Q: What does HSE06+D3(BJ) give for WV2S2Se4 (space group Cm)?
A: The conventional cell volume is 324.0 Å³ and the number of atoms in the cell is 18.

Task: estimate the r2SCANh result for V (space group Im-3m).
Answer: conventional cell volume (2 atoms) 26.70 Å³ and volume per atom 13.35 Å³

Q: What does r2SCAN+rVV10 give for NiTeSe (space group P3m1)?
A: The conventional cell volume (Z = 1) is 60.45 Å³ and the volume per atom is 20.15 Å³.

Q: What does HSE06+D3(BJ) give for TiSn3S6Te2 (space group P3m1)?
A: The conventional cell volume (12 atoms) is 272.6 Å³.

Q: What does PET-MAD-S 1.6 (machine-learned potential) give for Cd3HgSe2Te2 (space group P3m1)?
A: The conventional cell volume is 257.4 Å³ and the number of formula units Z is 1.

Q: What does PBEsol give for LaAuO2 (space group Pnnm)?
A: The conventional cell volume (8 atoms) is 132.2 Å³.

Q: What does PET-OMat-S (machine-learned potential) give for LaCoGe2Si (space group I4mm)?
A: The conventional cell volume is 182.8 Å³, the number of atoms in the cell is 10 and the volume per atom is 18.28 Å³.

Q: What does HSE06 give for tetragonal BaMoO4?
A: The conventional cell volume is 404.9 Å³ and the number of atoms in the cell is 24.